Q: What does MACE-MPA-0 (machine-learned potential) give for cubic MgO₂?
A: The unit cell volume is 118.5 Å³ and the number of formula units Z is 4.

Q: What does EAM (force field) give for AgAuTi₆ (No. 200)?
A: The unit cell volume is 147.0 Å³, the number of atoms in the cell is 8 and the volume per atom is 18.37 Å³.

Task: estimate the r2SCANh result for Be₁₅MgS₈Te₈ (No. 5).
Answer: unit cell volume (64 atoms) 1192 Å³

Task: estimate the r2SCAN+rVV10 result for AsCl₆Cs₂In (No. 225).
Answer: unit cell volume 1235 Å³ and number of atoms in the cell 40

Q: What does DFT-LDA give for SiTa (No. 65)?
A: The unit cell volume (4 atoms) is 60.31 Å³.

Q: What does MACE-MPA-0 (machine-learned potential) give for Sr2AgAl (Fm-3m)?
A: The unit cell volume (Z = 4) is 508.2 Å³.

Task: estimate the r2SCAN+D3 result for pyrite-type P₂Si.
Answer: unit cell volume 184.4 Å³, number of atoms in the cell 12 and volume per atom 15.37 Å³

Task: estimate the GGA-PBE result for L12 Au₃Ni.
Answer: unit cell volume (Z = 1) 65.54 Å³

Task: estimate the r2SCAN meta-GGA result for Ti2BO (Pmmm).
Answer: unit cell volume 160.6 Å³ and number of formula units Z 4

Q: What does r2SCAN+U+rVV10 give for CeCl₈Co₂Cs (No. 148)?
A: The unit cell volume (hexagonal axes, 36 atoms) is 1011 Å³.

Q: What does HSE12 give for BaNi₂Si (No. 59)?
A: The unit cell volume is 156.6 Å³ and the number of formula units Z is 2.

Task: estimate the r2SCAN meta-GGA result for AlF₄Li (No. 15).
Answer: unit cell volume (Z = 4) 281.3 Å³ and volume per atom 11.72 Å³

Q: What does GGA-PBEsol give for As₂Ga₃N₂Sb (No. 6)?
A: The unit cell volume is 145.1 Å³ and the number of formula units Z is 1.

Q: What does r2SCAN+rVV10 give for F₂NTa (No. 74)?
A: The unit cell volume is 189.3 Å³ and the number of formula units Z is 4.

Q: What does vdW-DF-cx give for AlCu₄Zn₂ (No. 139)?
A: The unit cell volume (Z = 2) is 191.2 Å³.

Task: estimate the PBE+D3(BJ) result for GaInSe₂ (No. 8).
Answer: unit cell volume 644.6 Å³ and number of formula units Z 6